Computed values

| Formula | Space group | Case | Method | Remark | low-frequency dielectric constant | measured |
|---|---|---|---|---|---|---|
| Al₄PAs₂Sb | Pmm2 | under uniaxial strain of +2.4% in the [100] direction | DFT (PBEsol) | doubtful | 12 | - |
| Nowotny–Juza LiMgAs | - | - | r2SCAN+rVV10 | - | 11 | - |
| HfTi₂Si₃C₆ | P31m | - | DFT (PBE) | doubtful | 21 | - |
| Na₃PO₄ | Pnma | - | r2SCAN meta-GGA | - | 8 | - |
| zinc-blende CdS | - | (001) biaxial strain, ε = +4.5% | DFT (PBEsol) | doubtful | 10 | unstrained CdS (P63mc): static permittivity = 8.9 (300 K) |
| NaSbTe₂ | C2/c | - | r2SCAN meta-GGA | - | 45 | - |
| SrZn2P2 | P-3m1 | - | r2SCAN+rVV10 | - | 17 | - |
| perovskite KCuF₃ | I4/mcm | - | PBEsol+U | - | 9 | - |